With r2SCAN+U+rVV10, we obtain for TiTl2KCl6 in P-1 a magnetic moment per atom of 0.10 μB/atom.

With PBEsol, we obtain for Cr2Ti2HfN5 in R3m (biaxial ε∥ = -2.4%, (10-10) plane) a magnetic moment per atom of 0.37 μB/atom.

With r2SCAN+U+rVV10, we obtain for Cs3WCl7 in P4/mbm a magnetic moment per atom of 0.00 μB/atom.

With r2SCAN, we obtain for NiLa2 in C2/m a magnetic moment per atom of 0.14 μB/atom.

Calculations on Ba2YUS6 in P21/c with r2SCAN+rVV10 yield a magnetic moment per atom of 0.00 μB/atom.

Calculations on ZrCoNiCu in Pmmm (on the lattice of TiCoNiCu) with PBEsol yield a magnetic moment per atom of 0.00 μB/atom.

With HSE06, we obtain for CoAlRuCu in I4/mmm a magnetic moment per atom of 0.71 μB/atom.

With r2SCAN, we obtain for CdAlSbS in Pca21 a magnetic moment per atom of 0.00 μB/atom.